We ran DFT (r2SCAN) on ZnBe2Se2S (Imm2) and found that its modulus of rigidity is 49 GPa and its Young's modulus E is 122 GPa.

We ran r2SCAN+rVV10 on ScSiSe₃ (R-3, No. 148) and found that its Pugh ratio (K/G) is 1.59, its longitudinal elastic wave velocity (vl) is 3.75 km s⁻¹, its transverse sound velocity is 2.19 km s⁻¹, its vm is 2.43 km s⁻¹, its Debye temperature TD is 250 K and its glass limit of κ_lat is 0.54 W/m·K.

We ran MACE-MPA-0 (machine-learned potential) on Sn7SSe4Te2 (R-3m) (remark: without LO-TO splitting) and found that its maximum zone-center phonon frequency (no LO-TO splitting) is 191 1/cm.

When C2/m Gd3BiO3(20-1) on I4/mcm BaTe2(101) is calculated with r2SCAN+rVV10 with HSE06 band edges (remark: 4f levels left out), the valence band discontinuity ΔEv (positive if higher in Gd₃BiO₃) is 0.57 eV and the conduction band discontinuity ΔEc (positive if higher in Gd₃BiO₃) is 0.12 eV.

We ran hybrid DFT (HSE06) on the Cuᵢ–S_{O} pair in m-HfO₂ (remark: a level of S_O–Cu_i may be missing) and found that its total magnetization for charge state q = +4 is 1 μ_B, its total magnetization for charge state q = +2 is 1 μ_B, its total magnetization for charge state q = +1 is 0 μ_B and its total magnetization for charge state q = -1 is 0 μ_B.

When Mn4Zn4Ga (I4/mmm) is calculated with DFT (r2SCAN), the total magnetic moment per atom is 0.00 μ_B/atom.

When In₂CO (I-42d, No. 122) is calculated with vdW-DF3-opt1, the electronic density of states near the Fermi level (within about 0.2 eV) is 0.121 states/eV per atom.

When FeSbSe (P2₁/c, No. 14) (-2.4% (001) biaxial strain) is calculated with hybrid DFT (HSE06), the calculated smallest valence-to-conduction band gap at the same k-point is 1.618 eV, the total energy per atom referenced to zero strain is 19.94 meV atom⁻¹ and the average in-plane stress (σxx + σyy)/2 (tensile > 0) is -7.867 GPa.

When VZn intermetallic (Cmme, No. 67) is calculated with DFT (r2SCAN), the CIELAB lightness L* is 79, the CIE a* is -2, the CIELAB b* is -2 and the chroma C* is 3.

When Nd₃NiAlS₇ (neodymium nickel aluminum sulfide) (P6₃, No. 173) is calculated with DFT (r2SCAN), the B0 is 64 GPa.

We ran DFT (r2SCAN) on CaLaGa₂ intermetallic (Amm2, No. 38) and found that its number of electrons in occupied 4p states per Ga atom is 2.5 and its gallium 4p band centre (filled states only, Fermi level at zero) is -1.47 eV.

We ran PBEsol+DMFT on Nb3W (Immm) and found that its calculated VBM–CBM gap is 0.00 eV.

When Ta₃MoCr₈ intermetallic (P3m1, No. 156) is calculated with DFT (r2SCAN), the B0 is 262 GPa.

When Ba4Y2Cu5O14 (Cm) is calculated with DFT (r2SCAN), the closest Cu–O contact distance is 1.78 Å, the closest Y–O contact distance is 2.30 Å and the closest Ba–O contact distance is 2.70 Å.

When GeSi2As (P-3m1) (temperature: 300) is calculated with Boltzmann equation in r2SCAN+D4, the isotropic average of the lattice thermal conductivity tensor at 300 K (Boltzmann transport, r2SCAN meta-GGA) is 41.45 W/m·K, the r2SCAN+vdW average phonon linewidth-to-frequency ratio at 300 K is 0.4 % and the wave-like tunneling fraction of the lattice thermal conductivity at 300 K from the Boltzmann transport equation with r2SCAN is 0.00 %.

We ran r2SCAN+U on Fe3CrV2(PO4)6 (P1) and found that its site-projected magnetic moment of Cr is -2.36 μ_B.